r2SCAN run on half-Heusler LuPtSb (space group F-43m), at 600 K finished: κph = 3.7 W/mK, lattice thermal conductivity κ_pure of isotopically pure material = 3.7 W/mK, κ_lat (grain size 100 nm) = 2.7 W/mK, lattice contribution to the thermal diffusivity = 2.0 mm²/s, isochoric volumetric heat capacity = 1.80 MJ/(m³ K), mode-heat-capacity-weighted average anharmonic linewidth as a percentage of frequency = 1.6
PBEsol run on In2Al4N3P3 (space group P3m1) finished: formation enthalpy = -0.42 eV atom⁻¹
LDA run on KScIn2Br6 (space group R3) finished: orientationally averaged effective hole mass (harmonic average) = 1.425 m₀
r2SCAN run on CaNi2Ga (space group P6_3/mmc) finished: calculated band gap Eg = 0.00 eV
HSE06 run on BaMg2Bi2 (103) surface (space group I4/mmm), Mg termination above Bi, from the bulk band edges finished: E_vac − E_CBM = 3.02 eV
r2SCAN+rVV10 shifted to the HSE06 gap run on Tl4CdI6 (space group P4/mnc) finished: refractive index for 589 nm light polarised normal to the c axis = 2.69, refractive index at 589 nm for light polarized along c = 2.72
r2SCAN run on Sr2LaPt4Ga3 (space group P-4m2) finished: formation enthalpy = -0.91 eV atom⁻¹
r2SCAN run on Cu2Ge3O8 (space group C2/m), absolute temperature 600 K finished: a-axis lattice thermal conductivity = 4.3 W/mK, LTC along the b-axis = 5.9 W/mK, lattice thermal conductivity along the c axis = 5.4 W/mK
LDA run on Ti2Ir2BiSb (space group P-4m2) (remark: doubtful) finished: conduction-band effective mass = 0.66 m₀
r2SCAN run on HfPdAu6 (space group C2/m) finished: formation enthalpy = -0.29 eV atom⁻¹
r2SCAN run on Cu7Ag (space group C2/m) finished: Cu 3d electron count per atom (filled states) = 9.8, centroid of the occupied Cu 3d PDOS (EF = 0) = -2.90 eV, Ag 4d electron count per atom (filled states) = 9.8, centroid of the occupied Ag 4d PDOS (EF = 0) = -5.52 eV
HSE06 run on Au7GaGe2 (space group Cmmm) finished: calculated band gap Eg = 0.00 eV
LDA+U run on Sr2Cr3As2O2 (space group I-4m2), at 12 GPa finished: net spin moment = 0.34 Bohr magnetons per atom
r2SCAN run on Ta3Mn2Rh (space group P4/mmm) finished: average imaginary part of the interband relative permittivity (800–2500 nm) = 41
r2SCAN run on Cu2ScSe3 (space group C2/m) finished: worst-axis ρ0λ = 58.2 ×10⁻¹⁶ Ω m²
r2SCAN+U run on Cr3O4 (space group I41/amd), at 600 K finished: median phonon mean free path for heat conduction = 47 nm, median group speed of heat-conducting phonon modes = 3.8 km s⁻¹, median heat-carrier lifetime = 7.3 ps